{"compound": "Bi3TeS2", "space_group": "P-3m1", "method": "Meep, on r²SCAN+D4", "wire-grid polarizer extinction ratio at 193 nm [dB]": 4.1, "optical transmission through the wire-grid polarizer (WGP) at 193 nm [%]": 18}
{"compound": "Hf4CoAg", "space_group": "P4/mmm", "method": "PBEsol+SOC", "DOS near EF (about ±0.2 eV) [states/eV per atom]": 0.634, "highest spin magnetic moment among all atomic sites [μ_B]": 0.623, "max. abs. orbital moment on a single atom [μ_B]": 0.045}